1. PtTe (P-3m1, No. 164): r2SCAN+rVV10 volume of the conventional unit cell 103.1 Å³, number of formula units Z 2, volume per atom 25.77 Å³
2. InSbTe3 (R3m, No. 160): PBE+D3(BJ) volume of the conventional unit cell (hexagonal axes) 462.7 Å³, number of atoms in the cell 15
3. α-NaFeO2-type SrHfN2: r2SCANh volume of the conventional unit cell (hexagonal axes) 170.6 Å³, number of formula units Z 3, volume per atom 14.22 Å³
4. Lu2Pd2Pb (P4/mbm, No. 127): WC volume of the conventional unit cell 209.3 Å³, number of formula units Z 2
5. ScRu2Ge2 (I4/mmm, No. 139): r2SCAN volume of the conventional unit cell 168.3 Å³, number of formula units Z 2, volume per atom 16.83 Å³
6. Sr2Ca6Si3Ge (Pm, No. 6): PET-OMat-S+D3(BJ) (machine-learned potential) volume of the conventional unit cell (12 atoms) 334.6 Å³
7. wurtzite cadmium(II) sulfide (P6_3mc, No. 186): MACE-MPA-0+D3(BJ) (machine-learned potential) volume of the conventional unit cell (4 atoms) 101.3 Å³
8. Ti2SSeTe2 (R3m): rVV10 volume of the conventional unit cell (hexagonal axes) 445.1 Å³, number of atoms in the cell 18